Calculated properties

- KLiSiF6 in P42/mmc: r2SCAN net magnetic moment per formula unit 0.00 μB